| formula | symmetry | theory | magnetization M [μ_B/atom] |
|---|---|---|---|
| La2GdO3 | Immm | r2SCAN | 0.0 |
| Mn<sub>2</sub>VO<sub>9</sub> (manganese vanadium oxide) | P2<sub>1</sub>, #4 | r²SCAN+U+rVV10 | 0.0 |
| rhombohedral Bi | R-3m | r²SCAN+D4 | 0.0 |
| NbSrSi<sub>2</sub>O<sub>7</sub> | C2, #5 | r2SCAN | 0.1 |
| K<sub>3</sub>LaPu<sub>2</sub>S<sub>6</sub> (potassium lanthanum plutonium sulfide) | C2/m, #12 | r²SCAN+rVV10 | 0.8 |
| ScFeC (scandium iron carbide) | Cmmm, #65 | r2SCAN | 0.0 |
| TlAgCu<sub>2</sub>F<sub>8</sub> (thallium silver copper fluoride) | I422, #97 | r²SCAN+U | 0.0 |
| Mn2Ir5Rh5 | Pmmm | PBEsol | 0.3 |